Calculated properties

| Crystal | Symmetry | Theory | Result |
|---|---|---|---|
| AlTi2 | P6_3/mmc | SCAN+rVV10 | cell volume V (6 atoms) 98.03 Å³ |
| Pt3IrSb8 | R-3 | DFT (r2SCAN) | cell volume V (hexagonal axes) 820.1 Å³; number of formula units Z 3 |
| Al3Cu | C2/m | EAM (force field) | cell volume V 124.3 Å³; number of formula units Z 2 |
| Cu2CdSiTe3S | Pc | SevenNet-l3i5+D3(BJ) (machine-learned potential) | cell volume V 400.0 Å³; number of atoms in the cell 16 |
| Y2NbO5 | P-1 | DFT (r2SCAN) | cell volume V (16 atoms) 262.7 Å³; volume per atom 16.42 Å³ |
| SnCuAuZr | Pmmm | DFT (PBEsol) | cell volume V 71.65 Å³; number of formula units Z 1 |
| VGeSb | P4/nmm | PET-OMat-S (machine-learned potential) | cell volume V 104.8 Å³; number of formula units Z 2 |
| TiHfO4 | I-4m2 | DFT (r2SCAN) | cell volume V (12 atoms) 153.2 Å³; volume per atom 12.76 Å³ |
| Hf2ZrCo | Cmc21 | DFT (r2SCAN) | cell volume V 308.7 Å³; number of atoms in the cell 16 |
| Tc4SrAs2 | Cmmm | DFT (r2SCAN) | cell volume V 254.9 Å³; number of atoms in the cell 14 |
| Co3Fe2 | I4/mmm | DFT (r2SCAN) | cell volume V 113.0 Å³; number of atoms in the cell 10 |
| Tl2WCl6 | I4/mmm | DFT (r2SCAN) | cell volume V 488.7 Å³; number of atoms in the cell 18 |
| Al3InSe4 | P1 | r2SCAN+D3(BJ) | cell volume V 211.5 Å³; number of formula units Z 1 |
| bcc Nb | - | DFT (PBEsol) | cell volume V (2 atoms) 34.96 Å³ |
| AlInSb2 | P3m1 | PET-MAD-S 1.6 (machine-learned potential) | cell volume V (4 atoms) 128.5 Å³ |
| Sn3IrLa3Ge2 | P-62m | DFT (PBEsol) | cell volume V 218.3 Å³; number of formula units Z 1 |
| CrTi2B6 | P6/mmm | DFT (r2SCAN) | cell volume V 74.61 Å³; number of formula units Z 1 |
| TiGe | P2_1/m | DFT-LDA | cell volume V (Z = 2) 60.56 Å³ |
| Cu2Hf2Y2O | I4/mmm | DFT (r2SCAN) | cell volume V (14 atoms) 265.2 Å³ |
| CoW | Pm-3m | DFT (r2SCAN) | cell volume V (2 atoms) 27.07 Å³ |
| Ir2CuO6 | P321 | DFT (r2SCAN) | cell volume V (Z = 3) 272.2 Å³; volume per atom 10.08 Å³ |
| rock-salt CsF | - | DFT (PBE) | cell volume V 227.9 Å³; number of formula units Z 4 |
| In2AsSb | P-4m2 | DFT (PBE) | cell volume V 131.9 Å³; number of atoms in the cell 4 |
| In3LuO6 | Ia-3 | DFT (r2SCAN) | cell volume V 1070 Å³; number of formula units Z 8 |
| Ca2AsI | P3m1 | SCAN | cell volume V (Z = 1) 137.3 Å³ |
| Y6AlC2Pb | P4/mmm | PET-OMat-S (machine-learned potential) | cell volume V (10 atoms) 234.9 Å³ |
| CsRbH2 | P4/mmm | DFT (r2SCAN) | cell volume V 120.2 Å³; number of atoms in the cell 4 |
| PtSeTe | P3m1 | DFT-LDA | cell volume V 64.33 Å³; number of formula units Z 1 |
| GaPtLi2 | F-43m | DFT (PBEsol) | cell volume V 217.8 Å³; number of atoms in the cell 16 |
| Ga2TlAg3Se6 | C2/m | DFT (PBEsol) | cell volume V 496.9 Å³; number of atoms in the cell 24 |
| OsSb2O7 | Cc | r2SCAN+rVV10 | cell volume V 927.2 Å³; number of formula units Z 8 |
| NaPdTl2F6 | I4/mmm | DFT (PBEsol) | cell volume V (Z = 2) 312.3 Å³ |